| crystal | space group | theory | remark | result |
|---|---|---|---|---|
| LiTi$_{2}$TaN$_{4}$ | Pmma | r²SCAN | - | net moment per formula unit 0.00 μB |
| Li$_{5}$BeAsS$_{2}$ | P3m1 | r²SCAN | - | total magnetic moment per formula unit 0.00 μB |
| Mg$_{2}$HfTi$_{2}$CN$_{4}$ | Immm | r²SCAN | - | net moment per formula unit 0.00 μB |
| V$_{5}$MoGe$_{2}$ | Amm2 | r²SCAN | - | net moment 2.67 μB/formula unit |
| Ir2TaGa | Fm-3m | r²SCAN | - | net magnetic moment 1.81 μB per formula unit |
| Sr$_{2}$MgF$_{6}$ | I4/mmm | r2SCAN+rVV10 | - | magnetic moment 0.00 μB per formula unit |
| aluminium arsenate (AlAsO$_{4}$) | I-4 | r2SCAN+rVV10 | - | net magnetic moment 0.00 μB/formula unit |
| Er$_{3}$TlS | Pnma | r²SCAN | 4f moments left out | total magnetic moment per formula unit 0.00 μB |
| Fr$_{2}$MnCdBrCl$_{5}$ | Cm | r²SCAN | another spin order may be lower | magnetic moment per formula unit 5.0 μB |
| LuScPd | I4122 | r²SCAN | - | total magnetic moment 0.00 μB per formula unit |
| Ta4Cu5Al3 | Amm2 | PBE | - | magnetic moment per formula unit 0.00 μB |
| orthopyroxene LiInGe$_{2}$O$_{6}$ | - | r²SCAN | - | magnetic moment per formula unit 0.00 μB |
| Co4 Cu1 Mn1 Sn2 | P4/mmm, No. 123 | PBEsol | another spin order may be lower | total magnetic moment 5.37 μB per formula unit |
| BaLa7As6SeS | Pmmm | r2SCAN+rVV10 | - | total spin moment 0.00 μB per formula unit |
| Ti$_{2}$Si$_{2}$O$_{7}$ | C2/m | r2SCANh | - | magnetic moment 0.00 μB/formula unit |
| NbMnRu2 | P4/mmm | AM05 | other calculations of this phase find no net moment | net moment per formula unit 3.81 μB |
| Ba$_{2}$Zn$_{3}$ | R-3m | r²SCAN | - | magnetic moment 0.00 μB/formula unit |
| Al$_{2}$BiSb | P-4m2 | r2SCAN+rVV10 | - | total magnetic moment 0.00 μB per formula unit |
| calcium chloride hydroxide (Ca(OH)Cl) | P6$_{3}$mc | r2SCAN+rVV10 | - | total spin moment 0.00 μB per formula unit |
| L10 iron platinum | P4/mmm | WC | - | net magnetic moment 3.20 μB per formula unit |
| Ra$_{4}$Ba$_{2}$Hf$_{5}$TiO$_{18}$ | C2/m | r²SCAN | - | total magnetic moment 0.00 μB per formula unit |
| K$_{3}$NdIr$_{2}$O$_{9}$ | P-3m1 | r²SCAN | 4f moments left out | total spin moment 0.00 μB per formula unit |
| CuSc$_{2}$TaN$_{4}$ | C2/m | r²SCAN | - | total magnetic moment 0.00 μB per formula unit |
| Hf1 Te6 V1 W1 | P3m1, No. 156 | LDA | another spin order may be lower | magnetic moment 1.00 μB/formula unit |
| V$_{4}$Mn$_{5}$Al | P4/mmm | r²SCAN | - | total magnetic moment 4.59 μB per formula unit |
| Sc$_{2}$CoPb | P4/mmm | PBEsol | doubtful | total spin moment 0.47 μB per formula unit |
| Ba$_{3}$Tm$_{2}$S$_{6}$ | Cmcm | HSE06 | 4f moments left out | M$_{tot}$ 0.00 μB per formula unit |
| MnRu$_{3}$Ga$_{2}$ | P-3m1 | r²SCAN | another spin order may be lower | net magnetic moment 2.38 μB per formula unit |
| Pd$_{2}$SeI$_{2}$ | I4$_{1}$/amd | r²SCAN | - | total magnetic moment 0.00 μB/formula unit |
| NbZn | R-3m | r2SCAN+rVV10 | - | magnetic moment per formula unit 0.00 μB |
| Ge8Te7Se | R3m | r2SCAN+rVV10 | - | magnetic moment 0.00 μB per formula unit |
| NaEu2SbO6 | R3 | r²SCAN | - | magnetic moment 12.0 μB per formula unit |